DFT-r2SCAN gives the calcium platinum zinc antimonide Ca2Pt4ZnSb3 (space group P-4m2) a real relative permittivity (n² − k²) at 633 nm of -3.5 and an Im(ε) at 633 nm of 11.
DFT-r2SCAN predicts that the molybdenum manganese platinum nitride MoMn2PtN (space group P4/mmm) has a real relative permittivity (n² − k²) at 633 nm of -2.5 and an Im(ε) at 633 nm of 16.
DFT-r2SCAN gives the Mg-Pt-Zn compound Mg2Pt3Zn2 (space group C2/m) a real relative permittivity (n² − k²) at 633 nm of -11 and an Im(ε) at 633 nm of 15.
DFT-r2SCAN gives the ruthenium iridium boride RuIr5B4 (space group C2/m) a real relative permittivity (n² − k²) at 633 nm of -3.2 and an Im(ε) at 633 nm of 15.